1. HfZr2SnO8 [No. 111]: MACE-MPA-0 (machine-learned potential) unit cell volume 138.8 Å³, number of formula units Z 1
2. zinc-blende ZnS [No. 216]: rev-vdW-DF2 unit cell volume (8 atoms) 158.3 Å³
3. ordered NbTe0.25S1.75 [No. 156]: rev-vdW-DF2 unit cell volume (12 atoms) 240.6 Å³
4. Cs2O8IBr [I-4m2]: LDA unit cell volume 471.2 Å³, number of formula units Z 2
5. H4NiO2Br2 [C2/m]: PBEsol unit cell volume (Z = 2) 255.4 Å³
6. CuMnRhO4 [No. 74]: r2SCAN unit cell volume (Z = 4) 293.2 Å³
7. Ti3CN2 [No. 139]: MS0 unit cell volume 116.9 Å³, number of formula units Z 2, volume per atom 9.743 Å³
8. Y3Mg4Al2 [No. 189]: PBE unit cell volume 221.7 Å³, number of atoms in the cell 9, volume per atom 24.63 Å³